First-principles data

formula, space group, method, result
GaAgCa, P-6m2, r²SCAN, dNN(Ag–Ga) 2.66 angstrom; dNN(Ca–Ag) 3.22 angstrom
Y2PtCu3Ge4, P-4m2, r²SCAN, dNN(Cu–Ge) 2.34 angstrom; dNN(Pt–Ge) 2.49 angstrom; dNN(Y–Ge) 3.14 angstrom
PdNi5Te8, F-43m, r²SCAN, dNN(Ni–Te) 2.49 angstrom; dNN(Pd–Te) 2.58 angstrom
Hg2AsCl2, C2/m, r²SCAN+rVV10, shortest As–As bond length 2.40 angstrom; dNN(Hg–Cl) 2.42 angstrom; dNN(Hg–As) 2.49 angstrom
La6CAs2, P2_1/c, r²SCAN+rVV10, dNN(La–C) 2.59 angstrom; dNN(La–As) 3.11 angstrom
Pd8TeSe2, C2/m, r²SCAN, dNN(Pd–Se) 2.46 angstrom; dNN(Pd–Te) 2.63 angstrom
C16H17BrO4, P21, r²SCAN+rVV10, dNN(C–H) 1.08 angstrom; dNN(C–O) 1.21 angstrom; shortest C–C bond length 1.36 angstrom; dNN(C–Br) 1.91 angstrom
Ga3PdNi4La2, P-4m2, r²SCAN, dNN(Ni–Ga) 2.39 angstrom; dNN(Ni–Pd) 2.53 angstrom; dNN(La–Ni) 3.10 angstrom
K4CrO4, P-1, r²SCAN+U, dNN(Cr–O) 1.78 angstrom; dNN(K–O) 2.58 angstrom
Cu2Mg2CaGe2, R-3m, r²SCAN, dNN(Cu–Ge) 2.46 angstrom; dNN(Mg–Cu) 2.71 angstrom; dNN(Ca–Ge) 3.19 angstrom
Am2GaSbO7, Imma, r²SCAN, dNN(Sb–O) 1.98 angstrom; dNN(Ga–O) 2.00 angstrom; dNN(Am–O) 2.23 angstrom
Pd6NbTe, P4/mmm, r²SCAN, dNN(Nb–Pd) 2.73 angstrom; shortest Pd–Pd bond length 2.73 angstrom; dNN(Pd–Te) 2.81 angstrom